Computed values

zinc-blende boron phosphide, missing boron atom, at the defect's most favorable μ limit by r²SCAN with HSE06 band edges (remark: further charges may be stable) → formation energy E_f of the defect with charge +1 for a Fermi level at the top of the valence band 3.00 eV, formation energy E_f of the defect with charge 0 for a Fermi level at the top of the valence band 3.44 eV, formation energy E_f of the defect with charge -1 for a Fermi level at the top of the valence band 4.46 eV, formation energy E_f of the defect with charge -2 for a Fermi level at the top of the valence band 6.28 eV, formation energy E_f of the defect with charge -3 for a Fermi level at the top of the valence band 8.81 eV